Q: What does SevenNet-0 (machine-learned potential) give for Sn2ZnMgO6 (R3, rhombohedral)?
A: The conventional cell volume (hexagonal axes) is 354.8 Å³ and the number of formula units Z is 3.

Q: What does r2SCAN+rVV10 give for VK2Se3 (P-1, triclinic)?
A: The conventional cell volume (12 atoms) is 361.1 Å³.

Q: What does r²SCAN give for ZnOs3Zr2 (P6_3/mmc, hexagonal)?
A: The conventional cell volume (12 atoms) is 199.1 Å³.

Q: What does HSE06 give for Bi2Ba5O2 (P4/mmm, tetragonal)?
A: The conventional cell volume is 308.8 Å³ and the number of formula units Z is 1.

Q: What does MACE-MPA-0 (machine-learned potential) give for Sc5InN6 (P2/m)?
A: The conventional cell volume is 140.3 Å³ and the number of formula units Z is 1.

Task: estimate the PBEsol result for YScIn2N4 (P4mm).
Answer: conventional cell volume (8 atoms) 101.4 Å³

Q: What does r²SCAN give for Tl2SCl6 (Fm-3m, cubic)?
A: The conventional cell volume is 941.2 Å³, the number of atoms in the cell is 36 and the volume per atom is 26.14 Å³.

Task: estimate the PBEsol result for Al2YbLuO6 (P-3m1, trigonal).
Answer: conventional cell volume (Z = 1) 111.4 Å³

Q: What does r2SCAN+rVV10 give for AlV2As3 (P6_3/mmc, hexagonal)?
A: The conventional cell volume (12 atoms) is 203.3 Å³.

Task: estimate the GFN1-xTB (tight binding) result for In4PAs2Sb (P-42m, tetragonal).
Answer: conventional cell volume 233.2 Å³ and number of formula units Z 1

Task: estimate the PBE result for TlCoLi4 (Fmmm, orthorhombic).
Answer: conventional cell volume (Z = 8) 817.0 Å³

Q: What does r²SCAN give for AuPdF5 (P-1, triclinic)?
A: The conventional cell volume (7 atoms) is 105.6 Å³.

Task: estimate the r2SCAN+rVV10 result for Nb8NiPTe8 (Pba2, orthorhombic).
Answer: conventional cell volume (Z = 2) 932.0 Å³

Q: What does r²SCAN give for LaCN2I (P2_1/m, monoclinic)?
A: The conventional cell volume is 187.7 Å³ and the number of atoms in the cell is 10.

Q: What does PBEsol give for Hf2Pd3In (P-3m1)?
A: The conventional cell volume is 210.6 Å³ and the number of atoms in the cell is 12.

Task: estimate the LDA result for Pt3Ti3Ge2C (I-4m2, tetragonal).
Answer: conventional cell volume 286.9 Å³, number of formula units Z 2 and volume per atom 15.94 Å³

Task: estimate the OFR2 result for In2CaSi2 (P-3m1, trigonal).
Answer: conventional cell volume (Z = 1) 119.5 Å³

Task: estimate the r2SCAN+D3(BJ) result for Ta2WS4Se2 (P-6m2, hexagonal).
Answer: conventional cell volume 182.7 Å³ and number of atoms in the cell 9

Q: What does r²SCAN give for Sc2GeS (I4_1/amd, tetragonal)?
A: The conventional cell volume is 310.7 Å³, the number of atoms in the cell is 16 and the volume per atom is 19.42 Å³.

Q: What does r2SCAN+rVV10 give for La2PBr2 (P-3m1)?
A: The conventional cell volume is 157.2 Å³ and the number of formula units Z is 1.

Q: What does r²SCAN give for Cd7Rb3 (Cmmm, orthorhombic)?
A: The conventional cell volume is 691.6 Å³ and the number of atoms in the cell is 20.

Task: estimate the BLYP result for β-caesium sulphate.
Answer: conventional cell volume 634.2 Å³, number of atoms in the cell 28 and volume per atom 22.65 Å³

Q: What does PET-OMat-S (machine-learned potential) give for AlGa5N2As4 (Cm, monoclinic)?
A: The conventional cell volume is 456.7 Å³ and the number of atoms in the cell is 24.

Task: estimate the PBEsol result for CeTiS2 (R-3m).
Answer: conventional cell volume (hexagonal axes, Z = 3) 215.8 Å³